Computed values

Formula & Symmetry & Functional & Result \\
\hline
hexagonal Ti$_{4}$CuGaN$_{2}$ & P-6m2, hexagonal & r2SCAN & E above hull 73 meV atom⁻¹; cohesive energy per atom 5.54 eV atom⁻¹; total density of states (TDOS) at E$_{F}$ 0.55 per eV per atom; unenhanced Sommerfeld coefficient γ 10.32 mJ/(mol K²); mass per unit volume 5.79 g cm⁻³ \\
triclinic Sn$_{2}$H$_{3}$CPO$_{3}$Cl$_{2}$ & P-1, triclinic & r2SCAN+rVV10 & S$_{vib}$ at 50 K 42 J/(mol K); S$_{vib}$ at 100 K 104 J/(mol K); S$_{vib}$ at 200 K 202 J/(mol K); S$_{vib}$ at 298 K 274 J/(mol K); S$_{vib}$ at 600 K 425 J/(mol K); S$_{vib}$ at 1000 K 553 J/(mol K) \\